First-principles data

## magnesium scandium sulfide thiospinel
r2SCAN results
Fröhlich α (electrons): 1.36
electron polaron binding energy: 65 meV
electron polaron mass: 0.78 m₀
Fröhlich coupling constant α for holes: 1.70
polaron binding energy for holes: 82 meV
polaron mass for holes: 1.5 m₀

## BiGaSe₃ [Ama2]
r2SCAN+rVV10 and r2SCAN results
Fröhlich α (electrons): 0.718
electron polaron binding energy: 15 meV
electron polaron mass: 0.26 m₀
Fröhlich coupling constant α for holes: 1.52
polaron binding energy for holes: 32 meV
polaron mass for holes: 1.3 m₀

## TiGeTe6 [C2/m]
r2SCAN+rVV10 and r2SCAN results
Fröhlich α (electrons): 0.345
electron polaron binding energy: 4.6 meV
electron polaron mass: 0.26 m₀
averaged LO-phonon energy ELO: 13 meV

## Ho₂ZrS₅ [Pnma]
r2SCAN results
Fröhlich α (electrons): 1.19
electron polaron binding energy: 44 meV
electron polaron mass: 0.99 m₀
Fröhlich coupling constant α for holes: 0.993
polaron binding energy for holes: 37 meV
polaron mass for holes: 0.67 m₀

## C₇H₆N₄Zn [C2/c]
r2SCAN+rVV10 and r2SCAN results
Fröhlich α (electrons): 1.71
electron polaron binding energy: 69 meV
electron polaron mass: 3.0 m₀
Fröhlich coupling constant α for holes: 3.00
polaron binding energy for holes: 124 meV
polaron mass for holes: 12 m₀

## LiMgAlH₆ [P321]
r2SCAN results
Fröhlich α (electrons): 1.13
electron polaron binding energy: 147 meV
electron polaron mass: 0.52 m₀
averaged LO-phonon energy ELO: 128 meV

## ordered MgTe₀.₅Se₀.₅ [P3m1]
r2SCAN+rVV10 and r2SCAN results
Fröhlich α (electrons): 0.664
electron polaron binding energy: 26 meV
electron polaron mass: 0.25 m₀
Fröhlich coupling constant α for holes: 1.48
polaron binding energy for holes: 58 meV
polaron mass for holes: 1.7 m₀

## magnesium pyrosulfate [P1̄]
r2SCAN results
Fröhlich α (electrons): 2.49
electron polaron binding energy: 188 meV
electron polaron mass: 1.0 m₀
Fröhlich coupling constant α for holes: 11.8
averaged LO-phonon energy ELO: 73 meV

## BaYAgTe₃ [Cmcm]
r2SCAN+rVV10 and r2SCAN results
Fröhlich α (electrons): 1.36
electron polaron binding energy: 26 meV
electron polaron mass: 0.77 m₀
Fröhlich coupling constant α for holes: 1.07
polaron binding energy for holes: 20 meV
polaron mass for holes: 0.43 m₀

## Y₃NbO₇ [C222₁]
r2SCAN results
Fröhlich α (electrons): 3.29
electron polaron binding energy: 252 meV
Fröhlich coupling constant α for holes: 3.86
polaron binding energy for holes: 297 meV
polaron mass for holes: 5.3 m₀

## SrMg₂MoN₄ [Pmn2₁]
r2SCAN results
Fröhlich α (electrons): 2.55
electron polaron binding energy: 180 meV
averaged LO-phonon energy ELO: 69 meV

## Sc₄C₃ [I4̄3d]
r2SCAN results
Fröhlich α (electrons): 0.396
electron polaron binding energy: 23 meV
Fröhlich coupling constant α for holes: 0.306
polaron binding energy for holes: 18 meV
polaron mass for holes: 0.22 m₀
averaged LO-phonon energy ELO: 58 meV

## CdCON₂H₄Cl₂ [P1̄]
r2SCAN+rVV10 and r2SCAN results
Fröhlich α (electrons): 2.71
electron polaron binding energy: 109 meV
electron polaron mass: 1.0 m₀
averaged LO-phonon energy ELO: 39 meV

## C₇H₇MgNO₆ [C2/c]
r2SCAN+rVV10 and r2SCAN results
Fröhlich α (electrons): 4.08
electron polaron binding energy: 258 meV
Fröhlich coupling constant α for holes: 5.47
polaron binding energy for holes: 344 meV
averaged LO-phonon energy ELO: 60 meV

## BaCa2(CO3)2F2 [Cmcm]
r2SCAN results
Fröhlich α (electrons): 6.23
Fröhlich coupling constant α for holes: 10.9
averaged LO-phonon energy ELO: 46 meV

## CdC2O2N2H6I2 [P-1]
r2SCAN+rVV10 and r2SCAN results
Fröhlich α (electrons): 4.48
electron polaron binding energy: 132 meV
averaged LO-phonon energy ELO: 27 meV

## BaGa2O4 [Cmc21]
r2SCAN results
Fröhlich α (electrons): 2.32
electron polaron binding energy: 112 meV
electron polaron mass: 0.59 m₀
averaged LO-phonon energy ELO: 47 meV

## HgAl2S4 [I-4]
r2SCAN results
Fröhlich α (electrons): 1.13
electron polaron binding energy: 33 meV
electron polaron mass: 0.34 m₀
Fröhlich coupling constant α for holes: 2.88
polaron binding energy for holes: 86 meV
polaron mass for holes: 3.3 m₀

## CdS [R3m]
r2SCAN+rVV10 and r2SCAN results
Fröhlich α (electrons): 0.531
electron polaron binding energy: 20 meV
electron polaron mass: 0.17 m₀
Fröhlich coupling constant α for holes: 1.27
polaron binding energy for holes: 48 meV
polaron mass for holes: 1.3 m₀

## rock salt gallium nitride [Fm3̄m]
r2SCAN results
Fröhlich α (electrons): 0.757
electron polaron binding energy: 64 meV
electron polaron mass: 0.28 m₀
Fröhlich coupling constant α for holes: 1.38
polaron binding energy for holes: 118 meV
polaron mass for holes: 0.91 m₀

## CaMgSe₂ [R3̄m]
r2SCAN results
Fröhlich α (electrons): 1.49
electron polaron binding energy: 55 meV
electron polaron mass: 0.59 m₀
Fröhlich coupling constant α for holes: 1.68
polaron binding energy for holes: 62 meV
polaron mass for holes: 0.78 m₀

## Zn2GeF8 [C2/m]
r2SCAN results
Fröhlich α (electrons): 3.99
electron polaron binding energy: 186 meV
electron polaron mass: 1.2 m₀
averaged LO-phonon energy ELO: 44 meV

## Bi₂Se₂S [R3̄m]
r2SCAN+rVV10 and r2SCAN results
Fröhlich α (electrons): 0.501
electron polaron binding energy: 12 meV
electron polaron mass: 0.18 m₀
Fröhlich coupling constant α for holes: 0.657
polaron binding energy for holes: 15 meV
polaron mass for holes: 0.33 m₀

## Pb₃Ga₁₀GeO₂₀ [C2/m]
r2SCAN results
Fröhlich α (electrons): 3.62
electron polaron binding energy: 155 meV
electron polaron mass: 1.8 m₀
Fröhlich coupling constant α for holes: 8.61
averaged LO-phonon energy ELO: 40 meV

## gallium telluride [R3̄m]
r2SCAN+rVV10 and r2SCAN results
Fröhlich α (electrons): 0.226
electron polaron binding energy: 5.6 meV
electron polaron mass: 0.25 m₀
Fröhlich coupling constant α for holes: 0.267
polaron binding energy for holes: 6.7 meV
polaron mass for holes: 0.24 m₀

## MgZrN₂ [R3̄m]
r2SCAN results
Fröhlich α (electrons): 0.949
electron polaron binding energy: 76 meV
electron polaron mass: 0.47 m₀
averaged LO-phonon energy ELO: 79 meV

## calcium borohydride borate [Cmc2₁]
r2SCAN results
Fröhlich α (electrons): 3.72
electron polaron binding energy: 196 meV
electron polaron mass: 2.2 m₀
Fröhlich coupling constant α for holes: 6.39
averaged LO-phonon energy ELO: 50 meV

## ordered In₁.₇₅Ga₀.₂₅O₃ [C2/c]
r2SCAN results
Fröhlich α (electrons): 0.903
electron polaron binding energy: 64 meV
electron polaron mass: 0.24 m₀
averaged LO-phonon energy ELO: 70 meV

## pyrochlore thulium titanate
r2SCAN results
Fröhlich α (electrons): 2.78
electron polaron binding energy: 230 meV
averaged LO-phonon energy ELO: 80 meV

## rock-salt NaCl [Fm-3m]
r2SCAN results
Fröhlich α (electrons): 3.03
electron polaron binding energy: 103 meV
electron polaron mass: 0.76 m₀
Fröhlich coupling constant α for holes: 7.64
averaged LO-phonon energy ELO: 32 meV

## Ca₂HfZrO₆ [P2₁/c]
r2SCAN results
Fröhlich α (electrons): 2.82
electron polaron binding energy: 214 meV
Fröhlich coupling constant α for holes: 3.66
polaron binding energy for holes: 284 meV
averaged LO-phonon energy ELO: 73 meV

## potassium calcium bromide [Pnma]
r2SCAN+rVV10 and r2SCAN results
Fröhlich α (electrons): 2.92
electron polaron binding energy: 68 meV
electron polaron mass: 0.64 m₀
Fröhlich coupling constant α for holes: 6.29
averaged LO-phonon energy ELO: 22 meV